HSE06 hybrid DFT gives rock-salt InN (-2.4% equibiaxial strain in (110)) a frequency of the lowest Γ-point optical mode (negative values denote imaginary frequencies) of 282.9 cm^-1. r2SCAN meta-GGA predicts that cubic Fr₂NaPbF₆ [Fm3̄m, no. 225] has an energy above the ground-state hull of 27 meV atom⁻¹, a density ρ of 6.71 g/cm^3 and a DFT+SOC formation energy of -2.654 eV atom⁻¹. r2SCAN+U predicts that orthorhombic CaCuPtO₄ [Imma, no. 74] has an average QTAIM charge of Ca of 1.58 e, an average QTAIM charge of Cu of 1.18 e, an average QTAIM charge of Pt of 1.60 e and an average QTAIM charge of O of -1.09 e. r2SCAN+SOC gives rock-salt CsI a valence-band spin-orbit splitting ΔSO of 0.99 eV, a hole-band spin splitting of 0.00 meV, an α (VB spin splitting) of 0.00 eV Å, a conduction-band spin splitting Δc of 0.00 meV and a coefficient α of the linear-in-k spin splitting in the conduction band of 0.00 eV Å.